Simulation summary

SrBi6V4O20 (P-1) by r2SCAN+U -> magnetization M 0.0 Bohr magnetons per atom
Mg6TeSe5 (C2/m) by DFT-PBEsol -> GH 41.34 GPa, E_Hill 101.3 GPa, frequency of the highest optical mode at Γ in the computed cell 321.1 cm⁻¹, enthalpy of mixing ΔH_mix from the Fm-3m end members MgSe and MgTe 16.42 meV per atom, ν (Hill average) 0.225, aggregate compressional wave velocity VP 5.162 km s⁻¹
Sr2CaTe3 (P-3m1) by DFT-HSE06 -> electronic part of the relative permittivity (εel) 5.48, optical index n 2.34, n_max − n_min 0.001, reflectivity below the band gap 0.161, electronic polarisability 30.3 Å³ per formula unit
Mg2RhGe (P63/mmc) by DFT-r2SCAN -> mean Bader atomic volume of magnesium 6.6 Å^3, mean Bader atomic volume of rhodium 33.1 Å^3, mean Bader atomic volume of germanium 22.9 Å^3
ScCo2 (Fd-3m), (100) surface, ending in half a plane of Sc over 2 Co by DFT-r2SCAN -> work function Φ 3.5 eV
P-3m1 Ge2Sb2Te5(0001) on P3121 Te(10-10) by r2SCAN+rVV10 -> separation work 0.25 J/m2, smallest cross-interface atomic separation 3.46 angstrom, dipole potential step across the interface -0.06 eV
monoclinic zirconium(IV) oxide (P21/c), N_O, atomic position 4e: 0.05, 0.76, 0.02 by r2SCAN with HSE06 band edges (remark: further charges may be stable) -> (3+/2+) thermodynamic transition level above the valence band edge 0.58 eV, (3+/2+) thermodynamic transition level below the conduction band edge 4.62 eV, (2+/+) thermodynamic transition level above the valence band edge 1.35 eV, (2+/+) thermodynamic transition level below the conduction band edge 3.86 eV, (+/−) thermodynamic transition level above the valence band edge 1.51 eV, (+/−) thermodynamic transition level below the conduction band edge 3.69 eV
LaScGa2 (P4/mmm), Va_Sc (q = 0), vs. pure elements, 32 atoms/cell by DFT-r2SCAN -> energy of formation 2.0 eV
LiLaGe2 (Pnma) by DFT-r2SCAN -> 5d orbital population per La atom (occupied states) 2.2, barycentre of the filled part of the La 5d band referenced to the Fermi energy -2.45 eV, 4f orbital population per La atom (occupied states) 0.2, barycentre of the filled part of the La 4f band referenced to the Fermi energy -1.71 eV, 4s orbital population per Ge atom (occupied states) 1.4, barycentre of the filled part of the Ge 4s band referenced to the Fermi energy -8.66 eV
zinc-blende cadmium(II) telluride (F-43m), Ga_Cd-P_Te by DFT-HSE06 -> binding energy Eb (Ga_Cd (q = +1) + P_Te (q = -1) -> (Ga_Cd-P_Te) (q = 0), energy released on pairing) 0.61 eV
CaTa2N3 (P63/mcm) by G₀W₀@HSE06 with spin-orbit coupling -> signed inversion gap at the G0W0 level (negative when bands are inverted) -0.59 eV, energy margin of the class assignment at the G0W0 level 0.42 eV
NaAlGe (P4/nmm), free holes by r2SCAN + spin-orbit coupling (remark: The undoped crystal's own electrons and holes change the coefficient by 10 μV/K or more up to 10²⁰ per cm³ at 300 K, up to 10²¹ at 600 K and up to 10²¹ at 900 K, and the second set's often at heavier doping and lower temperature too. Those values hang on the overlap, and on giving electrons and holes the same relaxation time. r2SCAN can close a real gap. HSE06 gives these bands no gap) -> Seebeck coefficient α for a doping density of 1e+18/cm³ at 900 K 50 μV/K, Seebeck coefficient α for a doping density of 1e+19/cm³ at 900 K 52 μV/K, Seebeck coefficient α for a doping density of 1e+20/cm³ at 900 K 61 μV/K, Seebeck coefficient α for a doping density of 1e+21/cm³ at 900 K 74 μV/K
LiHgI3 (Cmc21) by r2SCAN+rVV10 shifted to the HSE06 gap -> calculated absorption onset relative to the band gap 0.03 eV, direct absorption onset at α = 10 μm⁻¹ 3.22 eV, 589 nm absorption coefficient due to k-conserving transitions 0.00 per μm, η_max of an ideal 0.5 μm thick solar cell (direct transitions only) 7.9 %
CaScLi2Ga2 (P-3m1), +1.5% biaxial strain in the (0001) plane by DFT-HSE06 -> minimum optical phonon frequency ω_min at the Γ point (imaginary modes negative) 79.26 cm⁻¹
CeAg3F7 (Cm) by DFT-r2SCAN -> bulk elastic modulus 45 GPa
Sc2Pd4ZnSn (R-3m) by DFT-r2SCAN -> real part of the dielectric function at 633 nm -4.3, imaginary part of the dielectric constant at a wavelength of 633 nm 6.8